First-principles data

Within r2SCAN, V$_{12}$Pt$_{3}$As in No. 47 is found to have a ρλ along the worst axis of 22.3 ×10⁻¹⁶ Ω m². Within r2SCAN, TiMoP$_{2}$ in No. 44 is found to have a formation energy of -0.98 eV per atom. Al0.125Ga0.875N/In0.3125Ga0.6875N on In0.045Ga0.955N(0001) was studied in HSE06 with spin–orbit coupling, where its E$_{c}$(In$_{0.3125}$Ga$_{0.6875}$N) - E$_{c}$(Al$_{0.125}$Ga$_{0.875}$N) equals -0.954 eV and its calculated band gap E$_{g}$ of Al$_{0.125}$Ga$_{0.875}$N equals 3.40 eV. The (011) face of (XeF$_{2}$)(N$_{2}$O$_{4}$) in No. 2 was studied in r2SCAN+rVV10, where its surface energy equals 0.12 J/m2.